When rock-salt cadmium selenide is calculated with CHGNet 0.3.0 (machine-learned potential), the volume of the conventional unit cell is 194.0 Å³, the number of atoms in the cell is 8 and the volume per atom is 24.25 Å³. When yttrium fluoride (YF<sub>3</sub>) in #62 is calculated with PET-OMAD-S (machine-learned potential) (remark: doubtful: it relaxed to a cell whose proportions differ from the given one's by over 8%), the conventional cell volume is 189.2 Å³ and the number of atoms in the cell is 16.